Simulation summary

r2SCAN + SOC gives negative charge carriers (e⁻) in Ca4LuO(BO3)3 [Cm] a S (300 K, doping 1e+18 cm⁻³) of -434 μV K⁻¹, a S (300 K, doping 1e+19 cm⁻³) of -241 μV K⁻¹, a S (300 K, doping 1e+20 cm⁻³) of -86 μV K⁻¹ and a S (300 K, doping 1e+21 cm⁻³) of -26 μV K⁻¹.
r2SCAN + SOC predicts that hole carriers in AgReO4 [I4_1/a] (remark: The holes are so heavy that they may hop rather than move in bands, which the calculation assumes) has a S (300 K, doping 1e+18 cm⁻³) of 796 μV K⁻¹, a S (300 K, doping 1e+19 cm⁻³) of 598 μV K⁻¹, a S (300 K, doping 1e+20 cm⁻³) of 400 μV K⁻¹ and a S (300 K, doping 1e+21 cm⁻³) of 201 μV K⁻¹.
HSE06 + SOC predicts that negative charge carriers (e⁻) in beta-AgVO3 [Cm] has a S (300 K, doping 1e+18 cm⁻³) of -707 μV K⁻¹, a S (300 K, doping 1e+19 cm⁻³) of -509 μV K⁻¹, a S (300 K, doping 1e+20 cm⁻³) of -312 μV K⁻¹ and a S (300 K, doping 1e+21 cm⁻³) of -129 μV K⁻¹.
r2SCAN + SOC predicts that holes in Ba4Zr3TiO12 [I4mm] has a S (300 K, doping 1e+18 cm⁻³) of 722 μV K⁻¹, a S (300 K, doping 1e+19 cm⁻³) of 524 μV K⁻¹, a S (300 K, doping 1e+20 cm⁻³) of 331 μV K⁻¹ and a S (300 K, doping 1e+21 cm⁻³) of 156 μV K⁻¹.